Within r2SCAN, Pu2N2F in C2/m is found to have a Pu spin moment magnitude (with SOC) of 3.76 μ_B, a N spin moment magnitude (with SOC) of 0.17 μ_B and a total spin moment M_spin with spin–orbit coupling (SOC) of 8.67 μB per formula unit. RbAcW2O8 in C2/m was studied in r2SCAN, where its mean Bader effective charge QB of Rb equals 0.89 e, its mean Bader effective charge QB of Ac equals 2.43 e, its mean Bader effective charge QB of W equals 3.07 e and its mean Bader effective charge QB of O equals -1.18 e. La3PSe6 in Cmc21 was studied in r2SCAN+rVV10 (remark: without LO-TO splitting), where its highest Γ-point phonon frequency equals 340 cm⁻¹. Within r2SCAN, Pb2GeSn in P3m1 (-2.4% biaxial strain in (0001), no Poisson relaxation) is found to have a ⟨dNN⟩ of 2.756 Å, a minimum first-shell distance around Sn of 2.778 Å and a d_max from Sn to its first coordination shell of 2.846 Å. Within PBEsol, LaZnSi2 in P21/m is found to have an average volume per atom of 19.4 Å³ per atom. C10H12CuN4O6S2 in P-1 was studied in r2SCAN+rVV10, where its mean Bader effective charge QB of Cu equals 1.18 e, its mean Bader effective charge QB of C equals 0.70 e, its mean Bader effective charge QB of O equals -1.23 e, its mean Bader effective charge QB of N equals -1.31 e, its mean Bader effective charge QB of H equals 0.32 e and its mean Bader effective charge QB of S equals 0.29 e. NiTi(PO4)2 in R3 was studied in HSE06, where its theoretical direct band gap equals 3.62 eV. RaSrEuSbO6 in C2/c was studied in r2SCAN, where its energy above the ground-state hull equals 27 meV atom⁻¹, its E_coh per atom equals 5.19 eV per atom, its density equals 7.45 g/cc and its ΔEf with SOC equals -2.685 eV per atom. Within r2SCAN+rVV10 with HSE06 band edges, Li on Mg's site in AgMg2AlTe4 in I-42m (remark: further charges may be stable) is found to have a (0/−) defect level above the top of the valence band of 0.48 eV and a (0/−) defect level below the bottom of the conduction band of 2.20 eV. Electrons in ZrGe2F8 in C2/m was studied in HSE06 + spin-orbit coupling, where its S (600 K, doping 1e+18 cm⁻³) equals -754 μV/K, its S (600 K, doping 1e+19 cm⁻³) equals -556 μV/K, its S (600 K, doping 1e+20 cm⁻³) equals -357 μV/K and its S (600 K, doping 1e+21 cm⁻³) equals -162 μV/K. ZrPd5Zn in P4/mmm was studied in r2SCAN, where its DOS(EF) equals 0.36 per eV per atom. Within r2SCAN, Co2ZnSi in Fm-3m is found to have a bulk elastic modulus of 214 GPa. Within r2SCAN+rVV10 with HSE06 band edges, the interface between Cu (001) and Pb-terminated PbTiO3 (100) is found to have an electron barrier height of 1.17 eV. Within r2SCAN, ScSnO2 in R-3m is found to have a G of 57.9 GPa, a modulus of elasticity in tension of 151 GPa, a Poisson ratio of 0.30, a density of 5.46 g/cc, a bulk modulus (K) of 127 GPa and a universal elastic anisotropy index of 1.5. Within r2SCAN, EuZnSbF in P4/nmm is found to have a net spin moment of 0.00 Bohr magnetons per atom. PdZrF6 in R-3 was studied in HSE06, where its theoretical E_gap equals 4.37 eV.